TiTa2Mo6 in P-31m was studied in r²SCAN, where its cell volume V equals 144.9 Å³ and its number of atoms in the cell equals 9. HfSi₂O₆ in C2/c was studied in r2SCAN+rVV10, where its volume of the unit cell equals 451.1 Å³ and its number of formula units Z equals 4. TaWS4 in P-6m2 was studied in LDA, where its volume of the conventional unit cell equals 105.9 Å³, its number of formula units Z equals 1 and its volume per atom equals 17.65 Å³. Y2Cu2O5 in P42/m was studied in PET-OMat-S (machine-learned potential), where its unit cell volume (18 atoms) equals 217.2 Å³. Within r²SCAN, MgMn2Ti3O8 in R-3m is found to have a unit cell volume (hexagonal axes, 42 atoms) of 464.9 Å³. TaNb3N4 in Imm2 was studied in MACE-MPA-0 (machine-learned potential), where its cell volume equals 173.7 Å³ and its number of atoms in the cell equals 16. D019 WIr₃ was studied in r²SCAN, where its volume of the conventional unit cell equals 115.4 Å³ and its number of atoms in the cell equals 8. Within r2SCAN+rVV10, La2InBi4 in P-4m2 is found to have a unit-cell volume of 228.9 Å³, a number of atoms in the cell of 7 and a volume per atom of 32.70 Å³. Within r2SCAN0, CdI2-type titanium(II) chloride is found to have a unit cell volume (3 atoms) of 72.84 Å³. Within r2SCAN0, Cd2Mg3ZnTe6 in P1 is found to have a unit cell volume of 395.8 Å³ and a number of atoms in the cell of 12. Within PET-OMat-S (machine-learned potential), Co₄RhNiAl₆ in Imm2 is found to have a unit cell volume (Z = 2) of 289.1 Å³. VHSe₂ in P6₃/mmc was studied in r2SCAN+rVV10, where its unit cell volume equals 120.5 Å³, its number of formula units Z equals 2 and its volume per atom equals 15.06 Å³. zinc-blende aluminum monophosphide in F4̄3m was studied in r²SCAN, where its volume of the conventional unit cell equals 163.9 Å³, its number of atoms in the cell equals 8 and its volume per atom equals 20.49 Å³. TlLaZnSe₃ in Cmcm was studied in r2SCAN+rVV10, where its cell volume V equals 688.6 Å³ and its number of formula units Z equals 4. Within GGA-PBEsol, Sr₃PbZr₄Se₁₂ in Pm is found to have a cell volume (Z = 1) of 499.0 Å³ and a volume per atom of 24.95 Å³. SnGeBi₄Te₈ in Cm was studied in PBE+D3(BJ), where its volume of the unit cell equals 904.7 Å³ and its number of formula units Z equals 2. Hf2Si3C5 in I-4m2 was studied in MACE-MPA-0 (machine-learned potential), where its conventional cell volume equals 250.1 Å³ and its number of atoms in the cell equals 20. Al5PAs4 in I-4m2 was studied in MS1, where its cell volume V (20 atoms) equals 453.6 Å³. Within HSE, ZrCrGe in I4/mmm is found to have a unit cell volume of 193.0 Å³, a number of atoms in the cell of 12 and a volume per atom of 16.09 Å³. Cu₂₄MgAl₇S₃₂ in Cmm2 was studied in r²SCAN, where its unit-cell volume equals 2299 Å³, its number of atoms in the cell equals 128 and its volume per atom equals 17.96 Å³. Within r²SCAN, Sc₃Pd₂Cu in P4/mmm is found to have a cell volume (6 atoms) of 105.4 Å³ and a volume per atom of 17.57 Å³. KNaZn₂P₂ in P4mm was studied in B3PW91, where its unit cell volume equals 129.8 Å³ and its number of formula units Z equals 1. Hf₃Sc₃Au₈ in Amm2 was studied in GGA-PBEsol, where its volume of the unit cell (Z = 2) equals 518.7 Å³. Within r²SCAN, Sc4Se3S in R-3m is found to have a unit-cell volume (hexagonal axes) of 472.8 Å³, a number of formula units Z of 3 and a volume per atom of 19.70 Å³.